Computed values

Crystal & Symmetry & Theory & Remark & Result \\
\hline
As4Te3S3 & Cm & r2SCAN+D3(BJ) & - & volume of the conventional unit cell (20 atoms) 505.8 Å³ \\
Mo2Co & Fm-3m & LAK & - & unit-cell volume 193.8 Å³; number of atoms in the cell 12 \\
V3Ta2MoC6 & P4mm & OFR2 & - & conventional cell volume (Z = 1) 120.3 Å³; volume per atom 10.03 Å³ \\
Ca3ZnO4 & Imm2 & DFT (LDA) & - & cell volume (Z = 2) 233.1 Å³ \\
LaCo2B2 & I4/mmm & SevenNet-l3i5 (machine-learned potential) & - & unit cell volume 133.2 Å³; number of atoms in the cell 10; volume per atom 13.32 Å³ \\
Cs2Co2O5 & R-3m & r2SCAN+rVV10 & - & cell volume V (hexagonal axes) 617.2 Å³; number of formula units Z 3; volume per atom 22.86 Å³ \\
Ag2HgGeS3Te & Cm & DFT-r2SCAN & - & unit cell volume 399.6 Å³; number of atoms in the cell 16; volume per atom 24.97 Å³ \\
Mn2FePtZn4 & Pmmm & DFT-PBEsol & - & volume of the unit cell (Z = 1) 104.6 Å³ \\
rhombohedral MoS2 & - & rev-vdW-DF2 & - & volume of the unit cell (hexagonal axes) 160.6 Å³; number of formula units Z 3 \\
V4CrFe & P4/mmm & DFT-HSE06 & - & unit cell volume (Z = 1) 72.33 Å³ \\
Y6HgIn5 & Cmmm & DFT-r2SCAN & - & unit cell volume 632.5 Å³; number of atoms in the cell 24; volume per atom 26.36 Å³ \\
FePt2Mn6 & C2/m & MACE-MPA-0 (machine-learned potential) & not the ground state & unit cell volume (18 atoms) 229.7 Å³ \\
MnO2 & I4/m & DFT-HSE06 & - & volume of the conventional unit cell 265.9 Å³; number of atoms in the cell 24 \\
W & - & MACE-MPA-0 (machine-learned potential) & - & conventional cell volume 32.00 Å³; number of atoms in the cell 2 \\
Ag2CuAsSe4 & C2 & DFT-PBEsol & - & cell volume 379.0 Å³; number of formula units Z 2; volume per atom 23.69 Å³ \\
Eu2SiO4 & P21/c & DFT-r2SCAN & - & unit cell volume 387.2 Å³; number of formula units Z 4 \\
TaNbW8Mo2 & Cm & DFT-HSE06 & - & unit cell volume 384.6 Å³; number of formula units Z 2 \\
MoGe & P213 & DFT-HSE06 & - & unit-cell volume 121.1 Å³; number of atoms in the cell 8 \\
ZnWF6 & P312 & r2SCAN+rVV10 & - & unit cell volume (Z = 1) 97.23 Å³ \\
Ti3Ru3Ir2PtSn3 & Imm2 & SG4 & - & unit-cell volume 370.8 Å³; number of formula units Z 2; volume per atom 15.45 Å³ \\
MnFe2Co3Si6 & C2/m & DFT-r2SCAN & doubtful & unit cell volume 248.8 Å³; number of atoms in the cell 24 \\
Y2CuLiC & P4/mmm & DFT-PBEsol & - & cell volume 92.63 Å³; number of formula units Z 1 \\
Ag2InVO5 & P4mm & CHGNet 0.3.0 (machine-learned potential) & - & unit cell volume 119.0 Å³; number of formula units Z 1 \\
Sr3Rh2Sn7 & Cmmm & DFT-r2SCAN & - & conventional cell volume (24 atoms) 637.7 Å³ \\
V2C & Pnma & DFT-r2SCAN & - & cell volume 129.2 Å³; number of atoms in the cell 12; volume per atom 10.77 Å³ \\
Hf3SSe3Te2 & P3m1 & r2SCAN+D3(BJ) & - & unit cell volume 237.5 Å³; number of formula units Z 1 \\
RuCrCN & P63mc & DFT-r2SCAN & - & volume of the conventional unit cell 73.41 Å³; number of formula units Z 2; volume per atom 9.177 Å³ \\
LiTlTeS3 & Cmcm & DFT-r2SCAN & - & unit cell volume 557.8 Å³; number of formula units Z 4 \\
Ti2MoSi & F-43m & DFT-r2SCAN & - & unit cell volume 238.7 Å³; number of formula units Z 4 \\
MnFeNi4Pd2 & P-4m2 & PET-OMat-S (machine-learned potential) & - & cell volume 99.54 Å³; number of formula units Z 1 \\
SiTe2 & I-43m & DFT-r2SCAN & - & cell volume V 1556 Å³; number of formula units Z 12; volume per atom 43.23 Å³ \\
RbNiBr3 & P63/mmc & SevenNet-l3i5 (machine-learned potential) & not the ground state & volume of the conventional unit cell (Z = 2) 301.6 Å³; volume per atom 30.16 Å³ \\